Simulation summary

## SnS2 (Fd-3m), P = 3 GPa
LDA results
harmonic mean of the directional hole effective masses: 0.752 m_e

## AlSiSe (R-3m)
rev-vdW-DF2 results
frequency of the lowest Γ-point optical mode (negative values denote imaginary frequencies): 53.63 1/cm

## Ba2TiS4 (Pnma), at 300 K
r²SCAN+rVV10 results
κ_lat: 0.54 W/mK
k_L (no isotope scattering): 0.54 W/mK
polycrystalline lattice thermal conductivity (100 nm grain size): 0.49 W/mK
lattice thermal diffusivity: 0.39 mm²/s
C_V: 1.39 MJ/(m³ K)
heat-capacity-weighted anharmonic linewidth-to-frequency ratio in percent: 7.2

## CoInCl6 (C2)
r²SCAN+U+rVV10 results
convex hull distance ΔE_hull: 58 meV atom⁻¹
theoretical density: 3.45 g/cc

## SrCu2GaSn (Imm2)
r2SCAN results
θ_D^el: 266.6 K

## CdCoBr4 (C222_1)
r²SCAN+U+rVV10 results
net magnetization: 0.0 μB/atom

## Y2AlVO6 (P2_1/c)
r²SCAN+U results
average Bader volume of Y: 11.9 Å³
average Bader volume of Al: 3.1 Å³
average Bader volume of V: 7.6 Å³
average Bader volume of O: 12.1 Å³

## NaYbP2S6 (P-1)
PBE+D3 results
E_f: -0.9 eV/atom

## InBiSe2 (C2/m)
PBEsol results
E_f: -0.4 eV/atom

## Na2ZnSiO4 (Pna2_1)
r2SCAN results
remark: signs depend on the cell's orientation
SHG coefficient d31: 0.31 pm/V
SHG coefficient d32: -0.29 pm/V
SHG coefficient d33: 0.05 pm/V

## PdAu2F8 (P21/c)
r2SCAN results
Néel temperature T_N: 12 K
magnetic transition temperature from mean-field theory (MFT): 17 K
Weiss temperature: -11 K
magnon bandwidth W: 5.5 meV
maximum magnon propagation speed: 3.0 km s⁻¹
slowest spin-wave velocity v_sw: 0.94 km s⁻¹

## ferroelectric LiNbO3, tungsten at the niobium position
r²SCAN with HSE06 band edges results
donor level (+/0) above E_v: 4.24 eV
donor ionization energy (+/0): 0.79 eV

## Li3TaO4(11-1) (P2/c), Li2O-terminated, with LiO, 2 O, LiTa, 2 O, Ta and LiO beneath
r2SCAN results
Δz of surface O (positive away from the slab center): 0.04 angstrom

## Mg2NiZn2 (Ibam)
r2SCAN results
shortest Ni–Zn bond length: 2.43 angstrom
shortest Mg–Ni bond length: 2.60 angstrom

## Ti4NiIr3 (I4/mmm)
r2SCAN results
electric field gradient V_zz at Ti: -0.70 ×10²¹ V/m²
EFG asymmetry parameter η at the Ti site: 0.51
magnitude of C_Q(Ti): 4.18 MHz
highest NQR transition frequency for Ti: 0.872 MHz
electric field gradient V_zz at Ni: -1.55 ×10²¹ V/m²
EFG asymmetry parameter η at the Ni site: 0.00

## La4SbPTe2 (P2/m)
r²SCAN+rVV10 results
electric field gradient V_zz at Sb: 1.50 ×10²¹ V/m²
EFG asymmetry parameter η at the Sb site: 0.12
magnitude of C_Q(Sb): 19.7 MHz
highest NQR transition frequency for Sb: 5.91 MHz
electric field gradient V_zz at P: 0.38 ×10²¹ V/m²
EFG asymmetry parameter η at the P site: 0.52

## half-Heusler MgPtSb
MN12-SX results
computed bandgap: 0.0 eV

## Bi3InSe6 (R-3m), ordered R-3m structure with 17% unlike-atom pairs
r²SCAN+D3(BJ) results
theoretical density: 7.181 g/cc
mean nearest-neighbor separation: 2.843 angstrom
lattice parameter along the a axis: 4.096 angstrom
length of lattice vector c: 116.1 angstrom

## Ga4Cr2O9 (P-3c1), temp. 300 K
r²SCAN+U results
cubic-to-harmonic force ratio in percent at classical thermal displacements: 13
percentage share of four-phonon interactions in the scattering of heat-conducting phonons: 5
percentage of lattice thermal conductivity from wave-like tunnelling: 4

## BaYCuSi3 (Fmmm)
r2SCAN results
interband part of Im ε(ω) at a photon energy of 3 eV: 13
interband part of Im ε(ω) at a photon energy of 5 eV: 8.8

## Sn3MgO4 (Amm2)
r²SCAN+rVV10 results
E_f: -1.7 eV/atom

## Ca2TaWO6 (R3)
r²SCAN+U shifted to the HSE06 gap results
zero-frequency electronic refractive index: 2.33
electronic dielectric constant: 5.41
refractive index at 589 nm: 2.76
birefringence Δn at long wavelengths: 0.016
birefringence (λ = 589 nm): 0.085
lowest photon energy with direct absorption coefficient α_dir ≥ 1 μm⁻¹: 2.16 eV

## Ni3AuC (Pm-3m)
r2SCAN results
n(Ni 3d) per atom summed over filled states: 8.7
occupied Ni 3d band center relative to the Fermi level: -1.84 eV
n(Au 5d) per atom summed over filled states: 9.7
occupied Au 5d band center relative to the Fermi level: -4.30 eV
n(C 2p) per atom summed over filled states: 3.5
occupied C 2p band center relative to the Fermi level: -5.42 eV

## Sr2Au3As (Fmmm)
r2SCAN results
Sr 4d PDOS at E_F (states/eV/Sr atom): 0.36
Au 5d PDOS at E_F (states/eV/Au atom): 0.073
As 4s PDOS at E_F (states/eV/As atom): 0.019
As 4p PDOS at E_F (states/eV/As atom): 0.39